Within r²SCAN, the (100) surface plane of In₃MgSr (space group No. 119) (7.0 Å thin film) (remark: doubtful) is found to have a DOS within ~0.2 eV of EF of 0.671 states/eV per atom.
Within SOGGA11, C₂CuN₂Se₂ (space group No. 12) (under 0.5 GPa pressure) (remark: doubtful) is found to have a DOS within ~0.2 eV of EF of 0.420 states/eV per atom and a maximum local spin moment of 0.000 μB.
Ti₄Zn (space group No. 139) was studied in r²SCAN, where its DOS within ~0.2 eV of EF equals 1.203 states/eV per atom, its orientationally averaged unscreened plasma frequency equals 3.604 eV, its in-plane Drude plasma frequency equals 3.926 eV, its free-carrier plasma energy in the c direction equals 2.851 eV, its directionally averaged resistivity–mean free path product equals 11.40 10⁻¹⁶ Ω m² and its ρλ perpendicular to the c-axis equals 9.179 10⁻¹⁶ Ω m².
Within PBEsol, N₂NbTa (space group No. 156) is found to have a DOS within ~0.2 eV of EF of 0.251 states/eV per atom.